Calculated properties

rhombohedral SrAg6F8 (R-3) by PET-MAD-S 1.6 (machine-learned potential) -> elastic modulus C44 26.68 GPa, polycrystalline Poisson's ratio ν (Hill average) 0.415, longitudinal wave velocity of the polycrystalline aggregate 3.509 km/s, speed of sound (shear waves, polycrystal) 1.336 km/s, Debye characteristic temperature from elastic data 180.6 K
tetragonal Fe4Pt4Ni5 (I4/m) by PET-OMat-S (machine-learned potential) -> elastic modulus C44 105.6 GPa, polycrystalline Poisson's ratio ν (Hill average) 0.336, longitudinal wave velocity of the polycrystalline aggregate 4.702 km/s, speed of sound (shear waves, polycrystal) 2.339 km/s, Debye characteristic temperature from elastic data 333.7 K
tetragonal CsNa2SbO4 (I-42m) by SevenNet-0+D3(BJ) (machine-learned potential) -> elastic modulus C44 15.58 GPa, polycrystalline Poisson's ratio ν (Hill average) 0.299, longitudinal wave velocity of the polycrystalline aggregate 3.813 km/s, speed of sound (shear waves, polycrystal) 2.042 km/s, Debye characteristic temperature from elastic data 257.7 K
tetragonal ScPt3Ge (P4mm), at the lattice parameters of YPt3Ge by MACE-MPA-0 (machine-learned potential) -> elastic modulus C44 11.40 GPa, polycrystalline Poisson's ratio ν (Hill average) 0.388, longitudinal wave velocity of the polycrystalline aggregate 3.394 km/s, speed of sound (shear waves, polycrystal) 1.453 km/s, Debye characteristic temperature from elastic data 184.2 K
tetragonal UCu2Si2 (P4/nmm) by PET-OMat-S (machine-learned potential) -> elastic modulus C44 62.85 GPa, polycrystalline Poisson's ratio ν (Hill average) 0.305, longitudinal wave velocity of the polycrystalline aggregate 4.652 km/s, speed of sound (shear waves, polycrystal) 2.465 km/s, Debye characteristic temperature from elastic data 327.1 K
tetragonal Mg3Co2Ga (P4/mmm) by DFT (r2SCAN) (remark: doubtful: it relaxed to a cell whose proportions differ from the given one's by over 8%) -> elastic modulus C44 62.72 GPa, largest local spin magnetic moment μ_spin 1.650 μB
MgFeNi2C (P4/mmm) by MACE-MPA-0 (machine-learned potential) -> elastic modulus C44 71.27 GPa, polycrystalline Poisson's ratio ν (Hill average) 0.292, longitudinal wave velocity of the polycrystalline aggregate 6.260 km/s, speed of sound (shear waves, polycrystal) 3.396 km/s, Debye characteristic temperature from elastic data 505.0 K
tetragonal ScNb2Al4 (I4/mmm) by PET-OMat-S (machine-learned potential) -> elastic modulus C44 71.35 GPa, polycrystalline Poisson's ratio ν (Hill average) 0.229, longitudinal wave velocity of the polycrystalline aggregate 6.730 km/s, speed of sound (shear waves, polycrystal) 3.991 km/s, Debye characteristic temperature from elastic data 501.1 K
tetragonal MoWFe2Pt4 (P4/mmm), 1/1 superlattice by PET-OMat-S (machine-learned potential) -> elastic modulus C44 124.4 GPa, polycrystalline Poisson's ratio ν (Hill average) 0.281, longitudinal wave velocity of the polycrystalline aggregate 4.726 km/s, speed of sound (shear waves, polycrystal) 2.607 km/s, Debye characteristic temperature from elastic data 352.4 K
tetragonal Lu3Zn2Ga (P4/mmm) by PET-OMat-S (machine-learned potential) -> elastic modulus C44 53.99 GPa, polycrystalline Poisson's ratio ν (Hill average) 0.285, longitudinal wave velocity of the polycrystalline aggregate 3.389 km/s, speed of sound (shear waves, polycrystal) 1.859 km/s, Debye characteristic temperature from elastic data 222.6 K
rhombohedral Ir3Zn4 (R-3m) by PET-OMat-S (machine-learned potential) -> elastic modulus C44 31.87 GPa, polycrystalline Poisson's ratio ν (Hill average) 0.373, longitudinal wave velocity of the polycrystalline aggregate 4.084 km/s, speed of sound (shear waves, polycrystal) 1.838 km/s, Debye characteristic temperature from elastic data 248.6 K
trigonal ordered W0.5Mo0.5Al5 (P312) by PET-OMat-S (machine-learned potential) -> elastic modulus C44 111.0 GPa, polycrystalline Poisson's ratio ν (Hill average) 0.214, longitudinal wave velocity of the polycrystalline aggregate 7.487 km/s, speed of sound (shear waves, polycrystal) 4.516 km/s, Debye characteristic temperature from elastic data 597.7 K
cubic MgZnIn (F-43m) by DFT-PBEsol -> elastic modulus C44 30.90 GPa, unscreened plasma energy averaged over polarisation directions 7.187 eV, direction-averaged ρλ 11.14 10⁻¹⁶ Ω m², polycrystalline Poisson's ratio ν (Hill average) 0.273, longitudinal wave velocity of the polycrystalline aggregate 4.090 km/s, speed of sound (shear waves, polycrystal) 2.287 km/s
rhombohedral GaB4AsSb4 (R3m) by PET-OMAD-S (machine-learned potential) -> elastic modulus C44 53.85 GPa, polycrystalline Poisson's ratio ν (Hill average) 0.234, theoretical Vickers hardness (Hv, empirical model) 9.043 GPa, longitudinal wave velocity of the polycrystalline aggregate 5.369 km/s, speed of sound (shear waves, polycrystal) 3.164 km/s, Debye characteristic temperature from elastic data 393.0 K
trigonal CdHg3Sn4Se4 (P3m1) by MACE-MPA-0 (machine-learned potential) (remark: doubtful: it relaxed to a cell whose proportions differ from the given one's by over 8%) -> elastic modulus C44 7.71 GPa, highest Γ-point phonon frequency of the simulation cell 138.7 1/cm, polycrystalline Poisson's ratio ν (Hill average) 0.337, longitudinal wave velocity of the polycrystalline aggregate 1.792 km/s, speed of sound (shear waves, polycrystal) 0.888 km/s, Debye characteristic temperature from elastic data 95.54 K
tetragonal Li2ScBS4 (I-4) by MACE-MPA-0+D3(BJ) (machine-learned potential) -> elastic modulus C44 22.67 GPa, polycrystalline Poisson's ratio ν (Hill average) 0.365, longitudinal wave velocity of the polycrystalline aggregate 5.806 km/s, speed of sound (shear waves, polycrystal) 2.678 km/s, Debye characteristic temperature from elastic data 341.1 K